Na2Sr3LaCuZn4GeSi4 (R3m) by r2SCAN+rVV10 → average volume per atom 22 Å^3/atom
tetragonal tin monophosphide by r²SCAN → Sn–P nearest-neighbor distance 2.61 angstrom
Co2NiSn (P4/mmm, no. 123) by HSE (remark: doubtful: it relaxed to a cell whose proportions differ from the given one's by over 8%) → lowest Γ-point phonon frequency excluding acoustic modes (imaginary reported as negative) 119.2 1/cm
Au6CdBi (Pmm2, no. 25) by AM05 (remark: doubtful: it includes the strain energy of another functional's geometry) → heat of formation 0.0 eV per atom
La14Co3Au6 (P3m1, no. 156) by r²SCAN → D(EF) 1.02 per eV per atom
Ag (metallic silver), -1.5% (110) biaxial strain by MS-B86bl → calculated VBM–CBM gap 0.0 eV [experimental value: unstrained Ag (Fm-3m): band gap = 0 eV (a metal, no gap)]
IrPt3Sb8 (R-3) by r²SCAN → average net Bader charge per Ir atom -0.87 e, average net Bader charge per Pt atom -0.89 e, average net Bader charge per Sb atom 0.44 e
TiW (P4/nmm, no. 129) by r²SCAN → Ti local moment 0.56 μ_B, W local moment -0.05 μ_B